{"compound": "Mn2Ni2P2O", "space_group": "I4/mmm, tetragonal", "method": "r²SCAN+rVV10", "unit cell volume [Å³]": 168.3, "number of atoms in the cell": 14}
{"compound": "clinopyroxene CaNiGe2O6", "method": "r²SCAN+U", "conventional cell volume [Å³]": 471.2, "number of atoms in the cell": 40}
{"compound": "Pb4SSeTe2", "space_group": "R-3m, rhombohedral", "method": "r²SCAN", "conventional cell volume (hexagonal axes) [Å³]": 750.6, "number of atoms in the cell": 24, "volume per atom [Å³]": 31.27}
{"compound": "ordered Hf0.5Ti1.5Zn", "space_group": "P-3m1, trigonal", "method": "r²SCAN", "remark": "doubtful", "volume of the conventional unit cell (6 atoms) [Å³]": 102.5}
{"compound": "NiSnF4", "space_group": "C2, monoclinic", "method": "r²SCAN+U+rVV10", "volume of the unit cell (24 atoms) [Å³]": 330.2, "volume per atom [Å³]": 13.76}
{"compound": "LuRh6SiP3", "space_group": "P-6m2, hexagonal", "method": "r²SCAN", "unit cell volume [Å³]": 154.6, "number of atoms in the cell": 11, "volume per atom [Å³]": 14.05}
{"compound": "TiTa4Cr5", "space_group": "P4/mmm, tetragonal", "method": "PET-OMat-S (machine-learned potential)", "volume of the conventional unit cell [Å³]": 147.8, "number of atoms in the cell": 10, "volume per atom [Å³]": 14.78}
{"compound": "Rb2ClI", "space_group": "P4/mmm", "method": "PBEsol", "cell volume [Å³]": 141.0, "number of formula units Z": 1}
{"compound": "Zr3Ni2CuGa3", "space_group": "P-62m", "method": "r²SCAN", "volume of the conventional unit cell (9 atoms) [Å³]": 141.9, "volume per atom [Å³]": 15.77}
{"compound": "AlNbN2", "space_group": "P63mc, hexagonal", "method": "r²SCAN", "unit cell volume [Å³]": 85.36, "number of atoms in the cell": 8}
{"compound": "magnesium manganese(III) oxide", "space_group": "I41/a, tetragonal", "method": "PBEsol", "remark": "not the ground state", "unit cell volume [Å³]": 300.2, "number of atoms in the cell": 28}
{"compound": "FeMoAs2", "space_group": "Pmn21, orthorhombic", "method": "PET-OMat-S (machine-learned potential)", "unit cell volume (8 atoms) [Å³]": 124.1}